DFT results

r2SCAN with HSE06 band edges predicts that largely disordered Pt3Zr on amorphous ZrO2 with 7 O/nm² between them (remark: a learned potential made the glass; doubtful) has a hole barrier of 2.625 eV.

r2SCAN+rVV10 with HSE06 band edges predicts that the Cr (111) [Im-3m]/Bi<sub>2</sub>O<sub>3</sub> (10-1) [P2<sub>1</sub>/c] interface (remark: this method failed a lab check: a barrier's change between two metals on one substrate) has a hole barrier of 2.29 eV.